Computed values

- 3C-SiC (space group F4̄3m): MS2 unit cell volume 82.37 Å³, number of formula units Z 4, volume per atom 10.30 Å³
- Au₃AgBi₂ (space group I4/mmm): OFR2 volume of the unit cell 279.7 Å³, number of atoms in the cell 12
- Sc₃NbNi₈ (space group R3m): DFT (r2SCAN) unit-cell volume (hexagonal axes, Z = 3) 475.6 Å³, volume per atom 13.21 Å³
- La₂AuP₂O (space group C2/m): r2SCAN+rVV10 unit cell volume 501.6 Å³, number of atoms in the cell 24
- Hf₃TiRh₄Si₄ (space group Cm): DFT (PBEsol) cell volume V 724.8 Å³, number of formula units Z 4, volume per atom 15.10 Å³
- LaAsTe (space group Pnma): DFT (PBEsol) conventional cell volume 332.0 Å³, number of atoms in the cell 12
- Li₂SeCl₆ (space group P312): r2SCAN+rVV10 unit cell volume (Z = 1) 190.2 Å³
- Ca₂BiTaO₆ (space group I4/m): DFT (LDA) volume of the unit cell (Z = 2) 272.2 Å³
- HgPbSSe (space group P2/m): hybrid DFT (HSE06) cell volume V (8 atoms) 285.7 Å³
- Ga₂S₃ (space group R3̄c): DFT (PBEsol) unit cell volume (hexagonal axes) 538.1 Å³, number of atoms in the cell 30
- LiYTe₂ (space group P3m1): DFT (r2SCAN) unit cell volume 126.8 Å³, number of atoms in the cell 4, volume per atom 31.71 Å³
- KHf₂Cl₆ (space group P3̄1m): DFT (LDA) unit-cell volume (9 atoms) 229.6 Å³
- IrCuNi₂Al₄ (space group R3̄m): hybrid DFT (HSE06) volume of the conventional unit cell (hexagonal axes, 24 atoms) 301.5 Å³
- UFe₂Si₂ (space group I4/mmm): DFT (r2SCAN) volume of the conventional unit cell 156.2 Å³, number of formula units Z 2
- LuO(OH) (space group I4/m): DFT (r2SCAN) cell volume V (Z = 8) 450.2 Å³
- Ca₉Nb₂O₉ (space group I4/mmm): DFT (r2SCAN) unit-cell volume 577.2 Å³, number of atoms in the cell 40
- TaSnS2Se2 (space group P-1): r2SCAN+D3(BJ) unit cell volume (6 atoms) 142.4 Å³
- Ga2GeN (space group P63/mmc): DFT (r2SCAN) unit cell volume 111.0 Å³, number of atoms in the cell 8
- GeZrN₂ (space group R3̄m): r2SCAN+rVV10 unit cell volume (hexagonal axes, 12 atoms) 154.7 Å³
- Ru₃Pt₂Ag (space group Cm): DFT (r2SCAN) unit cell volume (12 atoms) 176.7 Å³
- SiGe (space group R-3m): GFN1-xTB (tight binding) cell volume V (hexagonal axes, 12 atoms) 276.4 Å³
- Zr₃NiSi₄ (space group Pm): DFT (PBEsol) unit cell volume (Z = 1) 130.0 Å³
- Hg₂InAlCl₄ (space group Cm): DFT (r2SCAN) cell volume 506.0 Å³, number of formula units Z 2
- CsRbSnBr3I3 (space group C2): DFT (PBEsol) unit cell volume (Z = 2) 695.8 Å³, volume per atom 38.65 Å³